Calculated properties

Ca₂BaPSb (#99) by r²SCAN → conventional cell volume 191.7 Å³, number of formula units Z 1, volume per atom 38.34 Å³
Nb₃MgCa₄N₈ (#166) by r²SCAN → conventional cell volume (hexagonal axes, 48 atoms) 583.2 Å³
Cs2ZnF5 (P4/mmm) by MACE-MPA-0 (machine-learned potential) → conventional cell volume (8 atoms) 198.6 Å³, volume per atom 24.83 Å³
Mg3SiPN5 (Pna21) by r²SCAN+rVV10 → conventional cell volume 427.6 Å³, number of formula units Z 4
In2Ta4MoSe10 (P-3m1) by rev-vdW-DF2 → conventional cell volume (17 atoms) 383.9 Å³
BaIn5 (P6/mmm) by LDA → conventional cell volume 162.3 Å³, number of formula units Z 1, volume per atom 27.06 Å³
In4NP3 (P3m1) by GFN1-xTB (tight binding) → conventional cell volume (Z = 1) 195.5 Å³
VCr₂O₆ (#4) by r²SCAN+U+rVV10 → conventional cell volume (Z = 2) 173.2 Å³
W₃Nb₅Li₅O₂₄ (#146) by r²SCAN → conventional cell volume (hexagonal axes, Z = 3) 1260 Å³, volume per atom 11.35 Å³
rock-salt SnSb by r²SCAN → conventional cell volume (Z = 4) 231.0 Å³
Al₉WTaTi (#42) by MACE-MPA-0 (machine-learned potential) → conventional cell volume (48 atoms) 720.8 Å³
MoSc₂O₅ (#1) by r²SCAN → conventional cell volume (Z = 5) 464.4 Å³